DFT results

## ordered In₀.₅Al₀.₅P₀.₅As₀.₅ in P3m1
PET-OMAD-S (machine-learned potential) results
cell volume V (4 atoms): 96.27 Å³
volume per atom: 24.07 Å³

## CuAu-type CuInS₂
optPBE-vdW results
volume of the conventional unit cell: 88.79 Å³
number of formula units Z: 1
volume per atom: 22.20 Å³